We ran r2SCAN+DMFT at 600 K with a fixed double counting on Ru₆VTi₂Ge₃ in I4/mmm (double counting: fixed, bands: r2scan, kelvin: 600) and found that its DMFT magnetic-ion character of the band-edge states (lesser of the two edge values, 0 if there is no gap or a broad band defines it) is 0.00 %.

We ran PBEsol+DMFT at 600 K with a fixed double counting on AlCo₂S₄ in Fd3̄m (double counting: fixed, bands: pbesol, kelvin: 600) and found that its DMFT magnetic-ion character of the band-edge states (lesser of the two edge values, 0 if there is no gap or a broad band defines it) is 0.00 %.

We ran r2SCAN+DMFT at 600 K with a fixed double counting on Pd₅CoTiSc in P4/mmm (double counting: fixed, bands: r2scan, kelvin: 600) and found that its DMFT magnetic-ion character of the band-edge states (lesser of the two edge values, 0 if there is no gap or a broad band defines it) is 0.00 %.

When RuCoNiO₄ in Imma (double counting: fixed, bands: pbesol, kelvin: 600) is calculated with PBEsol+DMFT at 600 K with a fixed double counting, the DMFT magnetic-ion character of the band-edge states (lesser of the two edge values, 0 if there is no gap or a broad band defines it) is 68 %.

When CaFeAs2 in P21/m (double counting: fixed, bands: pbesol, kelvin: 600) is calculated with PBEsol+DMFT at 600 K with a fixed double counting, the DMFT magnetic-ion character of the band-edge states (lesser of the two edge values, 0 if there is no gap or a broad band defines it) is 0.00 %.

When Ti8C3N in P63mc is calculated with PBEsol+DMFT at 600 K with a fixed double counting, the DMFT magnetic-ion character of the band-edge states (lesser of the two edge values, 0 if there is no gap or a broad band defines it) is 0.00 %.

When Fe₂ScYSi₂ in P4/nmm (double counting: fixed, bands: r2scan, kelvin: 600) is calculated with r2SCAN+DMFT at 600 K with a fixed double counting, the DMFT magnetic-ion character of the band-edge states (lesser of the two edge values, 0 if there is no gap or a broad band defines it) is 0.00 %.

We ran PBEsol+DMFT at 600 K with a fixed double counting on Al₂Mn₄MoTa in P4/mmm (double counting: fixed, bands: pbesol, kelvin: 600) and found that its DMFT magnetic-ion character of the band-edge states (lesser of the two edge values, 0 if there is no gap or a broad band defines it) is 0.00 %.